r²SCAN+rVV10 gives a cubic Cu3Au (111)/rhombohedral In6WO12 (0001) stack a minimum distance across the interface d_min of 1.93 Å and a dipole-induced potential shift at the interface of 0.20 eV.

r²SCAN+rVV10 predicts that P3121 GeO2(01-11) on P3121 Te(10-10), fit 2 has a minimum distance across the interface d_min of 1.96 Å.

r²SCAN+rVV10 predicts that a tetragonal YSi2 (001)/zinc-blende ZnTe (110) stack, lattice match 2 has a minimum distance across the interface d_min of 2.31 Å and a dipole-induced potential shift at the interface of 0.0814 eV.

r²SCAN+rVV10 predicts that Cmcm ZrSi2(010) on R-3m Ba3V2O8(01-12) has a minimum distance across the interface d_min of 1.69 Å and a dipole-induced potential shift at the interface of 2.37 eV.

r²SCAN+rVV10 predicts that a chalcopyrite-type CuPN2 (100)/trigonal BaMg2As2 (0001) stack has a minimum distance across the interface d_min of 2.05 Å.

r²SCAN+rVV10 predicts that P63/mmc Ru(10-10) on Im-3 IrAs3(100) has a minimum distance across the interface d_min of 2.36 Å and a dipole-induced potential shift at the interface of -0.31 eV.

r²SCAN+rVV10 predicts that a tetragonal MoO2 (100)/trirutile MgTa2O6 (101) stack has a minimum distance across the interface d_min of 1.89 Å and a dipole-induced potential shift at the interface of 1.22 eV.

r²SCAN+rVV10 gives Fm-3m ThP(100) on Fd-3m ZnGa2O4(100) a minimum distance across the interface d_min of 2.04 Å and a dipole-induced potential shift at the interface of -2.44 eV.